Computed values

RhAg3Cu4 (P2/m) by PET-OMAD-S (machine-learned potential) → volume of the unit cell 109.8 Å³, number of formula units Z 1
Hf3ZrTi4Mn4Ru4 (P-43m) by MACE-MPA-0 (machine-learned potential) → volume of the unit cell 246.9 Å³, number of atoms in the cell 16